When Co3Si2 [P-3m1] is calculated with r²SCAN, the energy of formation is -0.28 eV per atom.
When GaAgPtPd [P4mm] is calculated with r²SCAN, the states at Fermi level with spin-orbit coupling is 0.27 per eV per atom.
When Al6AgLa [P4/mmm] is calculated with HISS+SOC, the density of states within about 0.2 eV of the Fermi level is 0.188 states/eV per atom.
When ordered Cs1.5K0.5AuAs0.5P0.5 [Pm] (under biaxial strain of +1% in the (001) plane) is calculated with HSE06, the calculated band gap is 1.47 eV.
We ran r2SCAN+rVV10 on C22H8F8 [P-1] and found that its electron density of states mass is 8.0 m_e, its effective density of conduction states at 300 K is 5.7e+20 per cm³, its distance to the next conduction band is 0.08 eV, its hole mass is 27 m_e, its hole density of states mass is 21 m_e and its effective density of valence states at 300 K is 2.4e+21 per cm³.
We ran HSE06 on the ZrMg2O4 (20-1) surface [C2/m] (O-terminated, with Mg beneath, from the bulk band edges) and found that its surface ionization energy is 6.68 eV.
When Ga3ZnLa [I-4m2] is calculated with MACE-MPA-0 (machine-learned potential), the energy of formation is -0.54 eV per atom.
When Fe3Al [P63/mmc] is calculated with r²SCAN, the interband ε2 (0.5 eV) is 46, the interband ε2 (0.75 eV) is 35, the interband ε2 (1 eV) is 30, the interband ε2 (1.25 eV) is 31, the interband ε2 (1.5 eV) is 30 and the interband ε2 (2 eV) is 24.
We ran r2SCAN+rVV10 on C13H17NO [P21] and found that its electrons per atom (filled shells, N 2p) is 3.8 and its band centre from the valence band top (filled shells, N 2p) is -4.79 eV.
We ran r2SCAN+SOC on MgLiF3 [R3c] and found that its valence spin splitting is 0.00 meV and its conduction spin splitting is 0.00 meV.
When Ga2YSi [P4/mmm] is calculated with r²SCAN, the volume is 18.8 Å³ per atom.
When a neutral Bi vacancy in nevskite (BiSe) [P-3m1] (site 2d at 1/3 2/3 0.28, Bi-rich) is calculated with r2SCAN+rVV10, the unrelaxed formation energy is 1.78 eV.